First-principles data

formula; space group; functional; unit cell volume [Å³]; number of formula units Z
Pd2O(SO4); P2/m, #10; r2SCAN+rVV10; 787.2; 8